Computed values

a search for hops corrected in HSE06 (with a learned potential, which alone relaxed some or all structures) predicts that ZrSnO3 (R-3, No. 148) (remark: here with no correction for the supercell's size) has an O vacancy migration barrier along the lowest-energy path (HSE06) of 0.64 eV.